DFT results

| Compound | Space group | System | Method | Spread of the adsorption energy of H over BEEF-vdW's ensemble [eV] | Spread of the adsorption energy of CH3 over BEEF-vdW's ensemble [eV] | Spread of the adsorption energy of H less that of CH3 over BEEF-vdW's ensemble [eV] |
|---|---|---|---|---|---|---|
| FeSi2 | Fm-3m | (111) surface | the study of adsorption in BEEF-vdW (on RPBE's structures) | 0.10 | 0.12 | 0.08 |